DFT results

HSE06 predicts that C on Hf's site in HfO2 in Pca21 (remark: further charges may be stable) has a zero-phonon line (ZPL) for hole capture at q = -3 of 4.99 eV, a relaxation energy E_rel (hole capture, initial charge -3) of 1.56 eV, a mean energy of the phonons coupled to hole capture by a centre of charge -3 of 89 meV, a classical activation energy for non-radiative capture of a hole by the defect with charge -3 of 1.89 eV, a peak emission energy Eem for hole capture at charge -3 (if radiative) of 3.43 eV and a free-to-bound emission linewidth at room temperature (hole capture in charge state -3) of 0.91 eV.
r²SCAN with HSE06 band edges predicts that a Cl_{O} center in beta-silver metavanadate in Cm (site 2a at 0.43 0 0.85) (remark: further charges may be stable) has a zero-phonon line (ZPL) for hole capture at q = 0 of 1.43 eV, a relaxation energy E_rel (hole capture, initial charge 0) of 0.47 eV, a mean energy of the phonons coupled to hole capture by a centre of charge 0 of 74 meV, a lower-bound Huang-Rhys factor for capture of a hole by the defect with charge 0 of 6.4 and a peak emission energy Eem for hole capture at charge 0 (if radiative) of 0.95 eV.
r²SCAN with HSE06 band edges gives C on O's site in Ba5Pt2O9 in P321 (site 3f at 0.15 0 0.5) a ZPL energy for electron capture by the 0 charge state of 2.00 eV, a reorganisation energy λ for electron capture by a centre of charge 0 of 0.67 eV, an average phonon energy for electron capture in charge state 0 of 61 meV, a Huang–Rhys factor S (lower bound, electron capture, q = 0) of 11.0, a classical activation energy for non-radiative electron capture by a centre of charge 0 of 0.66 eV and a luminescence band maximum for radiative capture of an electron by the defect with charge 0 of 1.33 eV.
r²SCAN with HSE06 band edges gives a Be_{B} center in hexagonal BABF in P-62c (remark: further charges may be stable) a ZPL energy for electron capture by the 0 charge state of 6.70 eV.